DFT results

B4Ca2Rh5 (Fmmm, no. 69) by r2SCAN -> minimum rhodium–boron bond distance d_min 2.10 Å, minimum calcium–boron bond distance d_min 2.99 Å
NbPtSi (P-62m, no. 189) by r2SCAN -> minimum platinum–silicon bond distance d_min 2.39 Å, minimum niobium–silicon bond distance d_min 2.61 Å
AlCsF6Rb (P3m1, no. 156) by r2SCAN -> minimum aluminum–fluorine bond distance d_min 1.80 Å, minimum rubidium–fluorine bond distance d_min 3.03 Å, minimum cesium–fluorine bond distance d_min 3.04 Å
I2PuS2 (C2/m, no. 12) by r2SCAN+rVV10 -> S–S nearest-neighbor distance 2.04 Å, minimum plutonium–sulfur bond distance d_min 2.75 Å, minimum plutonium–iodine bond distance d_min 3.09 Å
Pt3Al5Si (C2/c) by r2SCAN -> minimum platinum–silicon bond distance d_min 2.50 Å, minimum platinum–aluminum bond distance d_min 2.52 Å
Br6CsIrNi (P312, no. 149) by r2SCAN+U+rVV10 -> minimum iridium–bromine bond distance d_min 2.49 Å, minimum nickel–bromine bond distance d_min 2.55 Å, minimum cesium–bromine bond distance d_min 3.55 Å
Nb4Zn (Fmmm) by r2SCAN -> Nb–Nb nearest-neighbor distance 2.77 Å, Zn–Zn nearest-neighbor distance 2.77 Å
BaO17Sc4Si5 (P2_1/m, no. 11) by r2SCAN -> minimum silicon–oxygen bond distance d_min 1.60 Å, minimum scandium–oxygen bond distance d_min 2.05 Å, minimum barium–oxygen bond distance d_min 2.68 Å